Calculated properties

crystal	space group	system	theory	remark	result
Mo2Ru4AgAl	R-3m	-2.4% uniaxial strain along [0001]	PET-OMat-S (machine-learned potential)	without LO-TO splitting	maximum zone-center phonon frequency (no LO-TO splitting) 379 cm-1
AuCo<sub>2</sub>PdPt<sub>4</sub>	No. 99	-	MS1	doubtful: it includes the strain energy of another functional's geometry	E<sub>f</sub> -0.1 eV atom⁻¹
Au<sub>2</sub>PdSn<sub>4</sub>	No. 166	-	r2SCAN+rVV10	-	E<sub>f</sub> -0.2 eV atom⁻¹
AsMg<sub>2</sub>Pd<sub>5</sub>	No. 55	-	DFT (r2SCAN)	-	stiffness coefficient c<sub>44</sub> 46.2 GPa; stiffness coefficient c<sub>55</sub> 47.3 GPa; stiffness coefficient c<sub>66</sub> 25.5 GPa
hexagonal Mg(0001) grown on orthorhombic Si<sub>2</sub>CN<sub>4</sub>(100)	-	-	r2SCAN+rVV10	this method failed a lab check: work of separation	work of separation 1.18 J m-2
Cl<sub>6</sub>CuInRb<sub>2</sub>	No. 225	-	r2SCAN+rVV10	-	E_above_hull 13 meV atom⁻¹; E<sub>coh</sub> 3.31 eV atom⁻¹; ρ 3.71 g/cm^3
Hf<sub>4</sub>N<sub>3</sub>Zn	No. 194	-	DFT (r2SCAN)	-	electric field gradient V<sub>zz</sub> at Zn -10.3 ×10²¹ V/m²; EFG asymmetry parameter η at the Zn site 0.00; size of the Zn NMR quadrupolar coupling C<sub>Q</sub> 30.3 MHz; highest NQR transition frequency for Zn 9.10 MHz
BaCu<sub>2</sub>S<sub>4</sub>Si	No. 23	-	r2SCAN+SOC	-	conductivity-to-relaxation-time ratio (undoped, a direction, 900 K) 0.00069 ×10¹⁸ per Ω m s; conductivity-to-relaxation-time ratio (undoped, b direction, 900 K) 0.00076 ×10¹⁸ per Ω m s; σ<sub>c</sub>/τ (undoped, 900 K) 0.00096 ×10¹⁸ per Ω m s
Si<sub>1−x</sub>Ge<sub>x</sub> (x = 0.5625)–Si<sub>1−x</sub>Ge<sub>x</sub> (x = 0.71875) heterointerface (substrate: Si<sub>0.4375</sub>Ge<sub>0.5625</sub>(001))	-	-	HSE06+SOC	-	CBM of the second layer relative to the first layer 0.106 eV; VBM of the first layer relative to the second layer -0.165 eV; calculated band gap E<sub>g</sub> of the first layer 0.958 eV; calculated band gap E<sub>g</sub> of the second layer 0.900 eV
Cl<sub>6</sub>Mg<sub>2</sub>Pb	No. 162	-	r2SCAN+rVV10	-	electron effective mass m* 1.10 m₀
BaTiO3	C2221	-	DFT (r2SCAN)	-	average Bader charge of Ba 1.59 e; average Bader charge of Ti 2.29 e; average Bader charge of O -1.29 e
Ni<sub>2</sub>Sc<sub>13</sub>	No. 2	-	DFT (r2SCAN)	-	average Bader charge of Sc 0.48 e; average Bader charge of Ni -3.09 e
Br<sub>2</sub>ClMnTl	No. 123	-	r2SCAN+U+rVV10	-	E<sub>f</sub> -1.2 eV atom⁻¹
LiBeBO3	P-1	at 300 K	DFT (r2SCAN)	-	lattice thermal conductivity along the a axis 26 W/m-K; κ<sub>ph</sub> ∥ b 26 W/m-K; κ<sub>L</sub> along c 12 W/m-K
Ag<sub>4</sub>GeSe<sub>8</sub>TiZn<sub>2</sub>	No. 5	-	LC-ωPBE	-	calculated bandgap 6.5 eV
MgZnZr	No. 129	at the lattice parameters of MgZrAg	mTASK	-	calculated bandgap 0.0 eV
Mn2Cr5SbO12	P-1	-	r2SCAN+U	-	calculated bandgap 1.5 eV
AlH<sub>2</sub>Rb	No. 62	-	hybrid DFT (HSE06)	-	calculated bandgap 1.8 eV
chalcopyrite magnesium silicon phosphide	-	uniaxial [110] strain of -4.5%, laterally clamped	hybrid DFT (HSE06)	-	average nearest-neighbor distance 2.281 Å; smallest first-neighbour distance of silicon 2.215 Å; distance from Si to its farthest first-shell neighbor 2.226 Å
PuHBr4	P-1	-	r2SCAN+rVV10	-	calculated E<sub>g</sub>^dir 0.86 eV; calculated E<sub>g</sub>^SOC 0.70 eV
4H-silicon carbide	No. 186	point defect Fe<sub>C</sub>, Wyck. 2a, frac. coords. 0 0 0.19, most defect-favoring growth limit	r2SCAN with HSE06 band edges	-	ΔH<sub>f</sub> (E<sub>F</sub> = E<sub>VBM</sub> + E<sub>g</sub>/2) 5.47 eV
CaZn2Ge2	I4/mmm	-	DFT (r2SCAN)	-	Im ε<sub>inter</sub> at ħω = 0.5 eV 9.6; Im ε<sub>inter</sub> at ħω = 0.75 eV 7.6; Im ε<sub>inter</sub> at ħω = 1 eV 9.6; Im ε<sub>inter</sub> at ħω = 1.25 eV 14; Im ε<sub>inter</sub> at ħω = 1.5 eV 14; Im ε<sub>inter</sub> at ħω = 2 eV 27
N<sub>2</sub>SrZr	No. 166	-	phonons at Γ and the response to a field (r2SCAN)	-	static dielectric constant ε<sub>s</sub> (AMSET input) 178.0; effective polar optical phonon energy 66 meV
AcCoO<sub>6</sub>Ru	No. 149	-3% (10-10) biaxial strain	PET-OMat-S (machine-learned potential)	-	ΔE vs. the undeformed cell 13.51 meV atom⁻¹; mean biaxial stress (tension positive) -5.341 GPa
A15 Nb3Ge	Pm-3n	-	optB88-vdW	-	net magnetization 0.0 Bohr magnetons per atom
ZrFe4Ga	F-43m	-	DFT (r2SCAN)	-	Im ε<sub>inter</sub> at ħω = 3 eV 17; Im ε<sub>inter</sub> at ħω = 5 eV 10
Co<sub>2</sub>GePSr	No. 107	-	DFT (r2SCAN)	-	stiffness coefficient c<sub>11</sub> 192 GPa; stiffness coefficient c<sub>12</sub> 53.5 GPa; stiffness coefficient c<sub>13</sub> 61.5 GPa; stiffness coefficient c<sub>33</sub> 89.9 GPa; stiffness coefficient c<sub>44</sub> 53.6 GPa; stiffness coefficient c<sub>66</sub> 82.5 GPa
FeNi<sub>2</sub>Pd<sub>6</sub>	No. 69	-1.2% (001) biaxial strain	EAM (force field)	-	cell volume per atom 14 Å³/atom
C<sub>9</sub>Ge<sub>7</sub>	No. 156	-	DFT (r2SCAN)	-	E<sub>f</sub> 0.6 eV atom⁻¹
Ru<sub>4</sub>Sb<sub>12</sub>Sr	No. 204	-	DFT (r2SCAN)	-	electric field gradient V<sub>zz</sub> at Sr 0.00 ×10²¹ V/m²; electric field gradient V<sub>zz</sub> at Ru 5.48 ×10²¹ V/m²; EFG asymmetry parameter η at the Ru site 0.00; size of the Ru NMR quadrupolar coupling C<sub>Q</sub> 60.9 MHz; highest NQR transition frequency for Ru 18.3 MHz; electric field gradient V<sub>zz</sub> at Sb -18.2 ×10²¹ V/m²
AuNNi<sub>3</sub>	No. 63	-	DFT (r2SCAN)	-	cell volume per atom 12 Å³/atom
GdBi3O4Br4	P4mm	-	r2SCAN+rVV10	-	cell volume per atom 21 Å³/atom